Computed values

trigonal Mg2ZrAu (P3, trigonal) by r²SCAN → unit cell volume (80 atoms) 1622 Å³